Computed values

[hybrid DFT (HSE06)] titanium aluminium carbide 312 (Ti3AlC2) [P6_3/mmc, hexagonal]: volume of the unit cell (12 atoms) = 150.0 Å³
[DFT (r2SCAN)] HfW2AlN4 [P3m1, trigonal]: volume of the unit cell (Z = 1) = 96.30 Å³, volume per atom = 12.04 Å³
[DFT (PBEsol)] Au3Cu [Pmmn]: volume of the unit cell (8 atoms) = 125.8 Å³
[HISS] ordered AlTlS0.5Se1.5 [P3m1, trigonal]: volume of the unit cell (8 atoms) = 182.0 Å³
[DFT (r2SCAN)] VNi4Cu3 [I4/mmm]: volume of the unit cell (Z = 2) = 176.8 Å³
[DFT (r2SCAN)] EuZn2GaSi [I4mm, tetragonal]: volume of the unit cell = 185.5 Å³, number of formula units Z = 2, volume per atom = 18.55 Å³
[DFT (r2SCAN)] CdInCrS4 [Imma, orthorhombic]: volume of the unit cell (28 atoms) = 596.7 Å³
[DFT (r2SCAN)] GdNi2O4 [Fd-3m, cubic]: volume of the unit cell = 654.1 Å³, number of formula units Z = 8, volume per atom = 11.68 Å³